DFT results

## Pd3Au2AgIn2 (space group R3m)
HISS results
calculated VBM–CBM gap: 0.00 eV

## wurtzite AlN, Hf_Al–Zn_Al pair
PBE0 results
complex binding energy ((Hf_Al-Zn_Al)⁺¹ from Hf_Al⁺¹ + Zn_Al⁰, positive means attraction): 0.16 eV
complex binding energy ((Hf_Al-Zn_Al)⁰ from Hf_Al⁺¹ + Zn_Al⁻¹, positive means attraction): 0.65 eV
complex binding energy ((Hf_Al-Zn_Al)⁻¹ from Hf_Al⁰ + Zn_Al⁻¹, positive means attraction): 0.21 eV